r²SCAN gives orthorhombic silver(I) sulfate a hole effective mass along the a axis of 1.7 m₀, a hole eff. mass (c direction) of 2.0 m₀ and an effective mass of holes in the b direction of 3.0 m₀.

r2SCAN+U gives NaLiMnCl4 (sodium lithium manganese chloride) (#74) a hole effective mass along the a axis of 12 m₀ and an effective mass of holes in the b direction of 14 m₀.

r2SCAN+U predicts that K2MnSnF6 (potassium manganese tin fluoride) (#148) has a valence-band hole effective mass within the ab plane of 2.6 m₀ and a hole eff. mass (c direction) of 2.3 m₀.

r²SCAN predicts that ZnGeTeO6 (#149) has a valence-band hole effective mass within the ab plane of 14 m₀ and a hole eff. mass (c direction) of 1.5 m₀.